Computed values

Within WC, MgGa2 (space group I4/mmm) is found to have a conventional cell volume (6 atoms) of 110.8 Å³.
CuSe (space group Fm-3m) was studied in PBE+D3(BJ), where its conventional cell volume (Z = 4) equals 130.5 Å³.
Within EAM (force field), Al4Cu (space group R-3m) is found to have a conventional cell volume (hexagonal axes, 15 atoms) of 221.7 Å³ and a volume per atom of 14.78 Å³.
Within rigid-ion Morse (force field), Ge3O8Sn (space group Cmmm) is found to have a conventional cell volume (24 atoms) of 240.2 Å³.
Al5Sb3Te3 (space group Pmm2) was studied in HSE06, where its conventional cell volume equals 341.0 Å³, its number of atoms in the cell equals 11 and its volume per atom equals 31.00 Å³.
Within MACE-MPA-0 (machine-learned potential), C2CuRb (space group P42/mmc) is found to have a conventional cell volume (Z = 2) of 189.9 Å³ and a volume per atom of 23.74 Å³.
Cd3S4Zn (space group P-43m) was studied in LDA, where its conventional cell volume equals 180.9 Å³ and its number of formula units Z equals 1.
Within MACE-MPA-0 (machine-learned potential), LuGaO3 (space group C2/m) is found to have a conventional cell volume of 245.0 Å³ and a number of atoms in the cell of 20.
Within MACE-MPA-0 (machine-learned potential), Al3As4In2N (space group Cm) is found to have a conventional cell volume (20 atoms) of 451.7 Å³.
TiW8 (space group I4/mmm) was studied in r2SCAN, where its conventional cell volume (Z = 2) equals 284.9 Å³.
delafossite AgLuO2 was studied in HSE06, where its conventional cell volume (hexagonal axes, Z = 3) equals 189.8 Å³.
Within PET-MAD-S 1.6 (machine-learned potential), Hf2PdZn (space group Fm-3m) is found to have a conventional cell volume of 284.7 Å³ and a number of atoms in the cell of 16.
Nd2O2Te (space group P-3m1) was studied in PBEsol, where its conventional cell volume equals 100.4 Å³ and its number of formula units Z equals 1.
BeS3Zn2 (space group Imm2) was studied in r2SCAN, where its conventional cell volume equals 212.6 Å³ and its number of atoms in the cell equals 12.
F6InNiTl (space group P312) was studied in CHGNet 0.3.0 (machine-learned potential), where its conventional cell volume (9 atoms) equals 162.0 Å³.
Within PET-OMAD-S (machine-learned potential), AuIrMg4Rh2 (space group C2/m) is found to have a conventional cell volume of 240.6 Å³ and a number of formula units Z of 2.
Within r2SCAN, Ca2InN (space group Cmcm) is found to have a conventional cell volume of 351.7 Å³ and a number of formula units Z of 4.
Within PBE+D3, dimorphite (As4S3) (space group Pnma) is found to have a conventional cell volume (28 atoms) of 692.4 Å³.
Within MACE-MPA-0 (machine-learned potential), Mg3ZnO4 (space group Pm-3m) is found to have a conventional cell volume (8 atoms) of 78.31 Å³ and a volume per atom of 9.789 Å³.
Within PBEsol, F6Rb2Zr (space group P-3m1) is found to have a conventional cell volume (9 atoms) of 154.0 Å³.
Cs2Te5 (space group C2/m) was studied in PBEsol, where its conventional cell volume (14 atoms) equals 563.8 Å³ and its volume per atom equals 40.27 Å³.
perovskite F3KNi (space group Pm-3m) was studied in PBEsol (remark: doubtful), where its conventional cell volume equals 61.63 Å³, its number of formula units Z equals 1 and its volume per atom equals 12.33 Å³.
Within HSE06, CuPt-ordered Ga2AsP (space group R3m) is found to have a conventional cell volume (hexagonal axes, 12 atoms) of 259.4 Å³.
Within PBE+D3(BJ), Cl3V (space group R-3) is found to have a conventional cell volume (hexagonal axes) of 526.6 Å³, a number of atoms in the cell of 24 and a volume per atom of 21.94 Å³.